LaZrP2 in R-3m; PBEsol; N(E) within ~0.4 eV of EF 0.381 states/eV per atom
V2MgCuO7 in P2/c, no. 13; r2SCAN+U; dNN(V–O) 1.65 Å; dNN(Cu–O) 1.92 Å; dNN(Mg–O) 2.03 Å
hexagonal BaTiO3 in P63/mmc, F on O's site, site 6h at 0.52 0.04 0.25; r2SCAN with HSE06 band edges (remark: further charges may be stable; The perfect crystal gains by a distortion that a defect or a carrier set off in another calculation, so it is probably unstable at 0 K, and these numbers are for the undistorted form; Its formation energy is below zero at every Fermi level, so either the crystal takes up this defect in bulk, or a competing phase that would limit it isn't listed); number of unpaired electrons in the +1 charge state 0.00; number of unpaired electrons in the 0 charge state 1
Y5Ge2Bi in I4/mcm; r²SCAN; Bi 6s orbital occupancy per atom 1.6; centre of gravity of the occupied Bi 6s states with respect to the Fermi energy -11.48 eV; Bi 6p orbital occupancy per atom 3.8; centre of gravity of the occupied Bi 6p states with respect to the Fermi energy -3.10 eV
Zr4NiZn3 in P4/mmm; r²SCAN; ρ × λ (worst axis) 102 ×10⁻¹⁶ Ω m²
Ga12Zn7Mg in R-3, no. 148; r²SCAN; dNN(Zn–Ga) 2.58 Å; nearest-neighbour spacing d(Zn–Zn) 2.61 Å; dNN(Mg–Ga) 2.75 Å
C8H2ClIN2S2Se2 in Pc, no. 7; r2SCAN+rVV10; energy above hull (E_hull) 431 meV atom⁻¹; cohesive energy Ec 4.72 eV atom⁻¹; mass density 2.86 g/cm3; ΔHf (incl. SOC) 0.291 eV atom⁻¹
C14H16N6O4 in P2_1, no. 4; r2SCAN+rVV10 shifted to the HSE06 gap; absorption threshold for vertical transitions at α = 1 μm⁻¹ 5.10 eV; calculated E_onset − Eg 0.29 eV; absorption threshold for vertical transitions at α = 10 μm⁻¹ 5.72 eV; absorption coefficient at 589 nm from direct transitions 0.00 per μm; ideal solar cell efficiency for a 0.5 μm thick absorber with direct absorption only 0.0 %
CdHgSe2 in P-4m2, no. 115, at 300 K; r2SCAN+rVV10; cubic anharmonicity of the forces at classical thermal amplitudes as a percentage of the harmonic term 25; percentage contribution of four-phonon processes to the scattering of heat-carrying phonons 49; percentage contribution of tunneling to thermal conductivity 11
In3CoY4 in P4/mmm, no. 123; r²SCAN; In 5p orbital occupancy per atom 2.3; centre of gravity of the occupied In 5p states with respect to the Fermi energy -2.12 eV
Ga2Zn3Se6 in R3, no. 146; r²SCAN; hole effective mass in the ab plane 2.9 m_e; hole effective mass along the c axis 0.38 m_e
MgLaBaSbO6 in F-43m, no. 216; r²SCAN (remark: has imaginary modes; without LO-TO splitting); ω_max(Γ) 763 cm^-1
ZnSc2S4 in Fd-3m, (100) surface; r²SCAN; VBM depth below vacuum 6.17 eV
AlCuIrTi in F-43m, no. 216; r²SCAN; room-temperature resistivity 62.5 uOhm cm
PtPb2SrO6 in P2_1/c, no. 14; r²SCAN; plasma frequency ωp 1.48 eV; r.m.s. Fermi speed 2.45 ×10⁵ m/s; ρλ 58.6 ×10⁻¹⁶ Ω m²; smallest principal plasma frequency 0.93 eV; maximum plasma frequency 1.74 eV; figure of merit ρλ along the optimal transport axis 41.4 ×10⁻¹⁶ Ω m²
L12 PtFe3 in Pm-3m, no. 221; r²SCAN; R at λ = 450 nm 54 %; R at λ = 550 nm 56 %; R at λ = 633 nm 60 %; R at λ = 650 nm 60 %